* InGaAlSb3 (space group P3m1): PBE unit-cell volume 194.9 Å³, number of atoms in the cell 6, volume per atom 32.48 Å³
* ordered Na0.5Li0.5H (space group P4/mmm): PBE+D3(BJ) unit-cell volume 42.20 Å³, number of atoms in the cell 4
* orthorhombic ZnSiN2 (space group Pna21): PET-OMat-S (machine-learned potential) unit-cell volume 169.2 Å³, number of formula units Z 4, volume per atom 10.57 Å³
* SnSiO4 (space group Pc): SevenNet-0 (machine-learned potential) unit-cell volume 222.2 Å³, number of formula units Z 2
* LuOs2B2 (space group Fddd): r2SCAN unit-cell volume 568.0 Å³, number of formula units Z 8
* HMgOF (space group Pmn2_1): PBEsol unit-cell volume 69.53 Å³, number of atoms in the cell 8
* Sc4InN5 (space group I4/mmm): PBE unit-cell volume 237.2 Å³, number of formula units Z 2
* CaLa3VO8 (space group Cmcm): r2SCAN unit-cell volume (52 atoms) 817.4 Å³, volume per atom 15.72 Å³
* HfPd4Au5 (space group P-1): r2SCAN unit-cell volume 166.1 Å³, number of atoms in the cell 10, volume per atom 16.61 Å³
* Ag2CuPS4 (space group C2): r2SCAN unit-cell volume 317.8 Å³, number of atoms in the cell 16
* FeNi9Cu2 (space group P4/mmm): PBEsol unit-cell volume 126.9 Å³, number of formula units Z 1
* Cs2Mo3Te3 (space group P-6m2): PBEsol unit-cell volume (16 atoms) 497.4 Å³
* TiNbVW (space group F-43m): r2SCAN unit-cell volume (Z = 4) 254.2 Å³
* EuTl2 (space group P6_3/mmc): MACE-MPA-0 (machine-learned potential) unit-cell volume (6 atoms) 187.7 Å³
* CuAu-ordered AlGaAs2 (space group P-4m2): GFN1-xTB (tight binding) unit-cell volume 91.24 Å³, number of formula units Z 1
* NiTiMoO6 (space group Cm): r2SCAN+U unit-cell volume (18 atoms) 208.1 Å³, volume per atom 11.56 Å³
* Cs2AgTlCl4F2 (space group I4/mmm): r2SCANh unit-cell volume 527.0 Å³, number of formula units Z 2
* orthorhombic ZnSb (space group Pbca): vdW-DF-cx unit-cell volume 383.7 Å³, number of formula units Z 8
* K5Tl3Gd2O10 (space group R-3m): r2SCAN unit-cell volume (hexagonal axes, 60 atoms) 965.4 Å³
* SmHgW2O8 (space group P-1): r2SCAN unit-cell volume (Z = 2) 371.3 Å³
* NOCl2 (space group P2_1): r2SCAN+D4 unit-cell volume 353.4 Å³, number of formula units Z 4
* CoPt2 (space group C2/m): r2SCAN unit-cell volume (Z = 8) 338.9 Å³, volume per atom 14.12 Å³
* Cd5SnS5Se (space group P3m1): PBEsol unit-cell volume 249.4 Å³, number of formula units Z 1, volume per atom 20.78 Å³
* CaMgO4 (space group P2_1/c): MACE-MPA-0+D3(BJ) (machine-learned potential) unit-cell volume (12 atoms) 135.5 Å³